Simulation summary

Task: estimate the DFT (r2SCAN) result for Ti5GaAl2 (I4/mmm, No. 139).
Answer: Vzz(Ga) -0.52 ×10²¹ V/m², ηQ(Ga) 0.00, size of the Ga NMR quadrupolar coupling CQ 2.17 MHz, highest zero-field quadrupole resonance frequency of the Ga nuclei 1.09 MHz, Vzz(Al) -2.42 ×10²¹ V/m² and ηQ(Al) 0.00